CaLaPuO6 (space group P-31c) | r2SCAN meta-GGA | distance to the next valence band of its spin 0.19 eV
melt-quenched amorphous GeO2, Cl_O, site-averaged | HSE06 hybrid DFT (remark: this method missed its lab check; a learned potential made the glass; only 2 of 6 sites gave a value) | vertical level above valence band (charge 0 to +1) 1.57 eV | vertical level below conduction band (charge 0 to +1) 3.70 eV | vertical level above valence band (charge 0 to -1) 5.48 eV | vertical level below conduction band (charge 0 to -1) -0.21 eV | vertical level above valence band (charge -1 to 0) 1.49 eV | vertical level below conduction band (charge -1 to 0) 3.73 eV
ZrRh4Zn2Al (space group P4/mmm) | r2SCAN meta-GGA | highest phonon energy 39 meV
melonite (NiTe2) | r2SCAN+rVV10 | nearest neighbours (Ni–Te) 2.58 Å
α-(O2)AuF6 | r2SCAN+rVV10 | electron mass (at 19° from [11−1]) 7.5 m_e | electron mass (at 18° from [101]) 9.8 m_e
AgInZrS4 (space group Imma) | r2SCAN + SOC (remark: The undoped crystal's own electrons and holes change the coefficient by 10 μV/K or more up to 10¹⁸ per cm³ at 900 K, and the second set's often at heavier doping and lower temperature too. Those values hang on the gap, and on giving electrons and holes the same relaxation time. r2SCAN usually makes a gap too narrow. HSE06 gives these bands a gap of 1.45 eV) | undoped conductivity over relaxation time (a, 600 K) 0.00084 ×10¹⁸ per Ω m s | undoped conductivity over relaxation time (a, 900 K) 0.031 ×10¹⁸ per Ω m s | undoped conductivity over relaxation time (b, 600 K) 0.0010 ×10¹⁸ per Ω m s | undoped conductivity over relaxation time (b, 900 K) 0.036 ×10¹⁸ per Ω m s | undoped conductivity over relaxation time (c, 600 K) 0.00077 ×10¹⁸ per Ω m s | undoped conductivity over relaxation time (c, 900 K) 0.028 ×10¹⁸ per Ω m s
Ti2VO6 (space group P42/mnm) | r2SCAN+U shifted to the HSE06 gap | refractive index at long wavelengths 2.45 | electronic permittivity 6.03 | refractive index at 589 nm 2.58 | birefringence at long wavelengths 0.088 | birefringence at 589 nm 0.091 | Abbe number 14
chalcopyrite BeGeAs2, temperature: 300 K | r2SCAN meta-GGA | lattice thermal conductivity within one 100 nm grain (a) 14 W/(m K) | lattice thermal conductivity within one 100 nm grain (b) 14 W/(m K) | lattice thermal conductivity within one 100 nm grain (c) 13 W/(m K)
Cd(0001)–ZrO2(101) (tetragonal zirconia type) interface | r2SCAN+rVV10 with HSE06 band edges | electron barrier 1.14 eV
ZrTi2Os3 (space group P-3m1) | DFT (PBEsol) | longitudinal speed of sound in a polycrystal 5.499 km/s | transverse speed of sound in a polycrystal 2.994 km/s | elastic Debye temperature 400.4 K
SrSnO3 (space group Imma), V_O, 8g position, fractional coordinates 0.25, 0.04, 0.25, growth environment where the defect forms most readily | r2SCAN with HSE06 band edges (remark: further charges may be stable; The perfect crystal gains by a distortion that a defect or a carrier set off in another calculation, so it is probably unstable at 0 K, and these numbers are for the undistorted form) | formation energy with Fermi level at valence band top (charge +2) -3.92 eV | formation energy with Fermi level at valence band top (charge +1) -1.23 eV | formation energy with Fermi level at valence band top (charge 0) 1.50 eV
ordered Ga0.75Al0.25P0.5As0.5 (space group Fmm2), Sn_P, on 1 of 8 sublattice sites | BEEF-vdW | calculated widest gap near the Fermi level 0.589 eV | calculated gap between filled and empty levels 0.000 eV
Al2BiAs (space group I-42d) | HSE06 + SOC | undoped Seebeck coefficient with scattering by density of states (600 K) -865 μV/K | undoped Seebeck coefficient with scattering by density of states (900 K) -547 μV/K
ZnB4Sb3 (space group P2) | r2SCAN+rVV10 | formation energy 0.02 eV per atom
Mg2MnCr3S8 (space group R-3m) | HSE06 hybrid DFT | calculated gap of one spin 2.97 eV
Y4Ge2N (space group I4/mmm) | r2SCAN meta-GGA | shear modulus 52.9 GPa | Young's modulus 132 GPa | Poisson ratio 0.25 | density 5.35 g/cm³ | hydrostatic bulk modulus 88.8 GPa | universal anisotropy index 0.32
Rb2Ag2BaCl6 (space group C2/m) | r2SCAN+rVV10 | field gradient Vzz (Ba) -8.41 ×10²¹ V/m² | field gradient's asymmetry (Ba) 0.46 | quadrupole coupling size (Ba) 48.0 MHz | highest NQR line (Ba) 24.8 MHz
LiPdF5 (space group C2/c) | HSE06 hybrid DFT | calculated least direct gap 2.42 eV | calculated band gap with spin-orbit coupling 2.43 eV
La3Re2O9 (space group P-1) | HSE06 hybrid DFT | calculated band gap 1.21 eV
VW2Si6 (space group C222) | r2SCAN meta-GGA | elastic constant (C44) 164 GPa | elastic constant (C55) 168 GPa | elastic constant (C66) 181 GPa
orthorhombic bixbyite Mn2O3 | SCAN | calculated band gap 0.80 eV; vs measured: Mn2O3 (ζ, perovskite, P-1): band gap 0.45 eV (direct)
ordered ZnSe0.5Te0.5 (space group R3m), (0001) biaxial strain, ε = +3% | r2SCAN meta-GGA | volume 26.7 Å³ per atom
Sb2Se (space group C2/m) | HSE06 hybrid DFT | calculated band gap with spin-orbit coupling 0.00 eV
epsilon1-Cu3Ge, (010) surface, half a plane of Cu termination above CuGe | r2SCAN meta-GGA | surface energy 1.26 J/m²